Ba4HgIn (P4/mmm) | r2SCAN meta-GGA | total spin mag. moment incl. SO coupling 0.26 μB per formula unit
LaYMo2N6 (Pm) | DFT (PBEsol) | enthalpy of formation -1.00 eV atom⁻¹
BeGeAsP (I2_12_12_1) | HSE06 + SOC | intrinsic Seebeck coefficient at 600 K with DOS scattering 187 uV/K | intrinsic Seebeck coefficient at 900 K with DOS scattering 89 uV/K
samarium hydroxide sulfate (P2_1/c) | r2SCAN meta-GGA | maximum polar-mode LO frequency ω_LO 3683 cm-1
AgSb2Te4 (R-3m), freestanding sheet, 1 ML | r²SCAN+D3(BJ) | cleaving energy 0.38 J/m^2
M'-type gadolinium tantalate, Mo-for-Ta substitution, with 12.5% molybdenum | PBEsol+DMFT | largest lasting magnetic moment of any d shell in the paramagnetic regime 0.948 μB | largest equal-time local magnetic moment of any d shell 1.671 μB
cesium lithium sulfate (Pnma), Cs vacancy | r²SCAN with HSE06 band edges (remark: further charges may be stable; The perfect crystal gains by a distortion that a defect or a carrier set off in another calculation, so it is probably unstable at 0 K, and these numbers are for the undistorted form) | zero-phonon energy for electron capture at a centre of charge 0 5.42 eV | Franck–Condon shift for electron capture at charge 0 1.62 eV | mean phonon energy E_ph for capture of an electron by the 0 charge state 80 meV | classical ΔE_b for nonradiative electron capture at charge 0 2.24 eV | luminescence peak if a centre of charge 0 captures an electron radiatively 3.80 eV | emission FWHM at 300 K for electron capture in charge state 0 0.89 eV
Se2S (P1), biaxially strained by -3.6% in the (001) plane | HSE06+D3 | calculated energy gap 2.30 eV
CoGeTe(001) surface (Pbca), spin polarisation off | r²SCAN+rVV10 | valence band maximum below the vacuum level 5.13 eV
Al2TeSe (P3m1) | vdW-DF | enthalpy of formation -0.68 eV atom⁻¹
rock-salt calcium sulfide | r2SCAN meta-GGA | K_0 61 GPa; vs measured: bulk modulus = 56.7 GPa (oldhamite, isothermal, high-pressure XRD)
MgZn4O5 (P3m1), O vacancy, Wyckoff 1b, x = 1/3, y = 2/3, z = 0.82, at the chemical potential limit most favourable to the defect | r²SCAN with HSE06 band edges (remark: further charges may be stable) | defect formation energy E^f for a mid-gap Fermi level 0.41 eV
Ni6Ga4AlSi (I4/mmm) | r2SCAN meta-GGA | electronic density of states near the Fermi level (within about 0.4 eV) 0.380 states/eV per atom
LiBa3RhO6 (C2/c) | r2SCAN meta-GGA | avg. Bader charge (Li) 0.91 e | avg. Bader charge (Ba) 1.55 e | avg. Bader charge (Rh) 1.74 e | avg. Bader charge (O) -1.21 e
NdOsO4 (Pna21) | r2SCAN meta-GGA | Curie temperature T_C neglecting the 4f magnetic moments 299 K | T_MF (4f moments excluded) 744 K | θ_CW without 4f moments -702 K | energy span of the magnon dispersion 174 meV
Ag8Ni (I4/mmm) | SevenNet-l3i5 (machine-learned potential) | K_0 106 GPa
magnesium pyrosulfate (P-1), Mg vacancy, Wyckoff position 1a (0, 0, 0) | r²SCAN with HSE06 band edges (remark: further charges may be stable) | number of unpaired electrons in the -1 charge state 1 | number of unpaired electrons in the -2 charge state 0.00
InGaN2(100) [wurtzite (11-20)]/AlAs(110) heterojunction, lattice match 2 | r²SCAN+rVV10 with HSE06 band edges | valence-band edge of InGaN2 above that of AlAs -1.49 eV | conduction-band edge of InGaN2 above that of AlAs -1.87 eV
Mg3Zn3S4Se2 (P3m1) | TASK | conduction-band effective mass 0.28 m_e
Ba3SrMo2O9 (P-3m1) | r²SCAN+U shifted to the HSE06 gap | calculated E_onset − E_g 0.39 eV | direct absorption edge (α = 10 μm⁻¹) 1.49 eV | direct optical absorption coefficient α at λ = 589 nm 2.1 per μm | ideal solar cell efficiency η (thickness L = 0.5 μm, direct absorption) 18.6 %
vanadium(III) oxyfluoride (Ama2) | r²SCAN+U | switching energy barrier ΔE (upper limit) 424 meV atom⁻¹
PdW4Mo3S14 (R3) | r²SCAN+rVV10 | enthalpy of formation -0.85 eV atom⁻¹
Ge(TeO3)2 (P21/c) | HSE06 hybrid DFT | calculated min. direct gap 5.45 eV | calculated E_g^SOC 5.30 eV
NaAcSbH (P-6m2) | WC | calculated energy gap 0.67 eV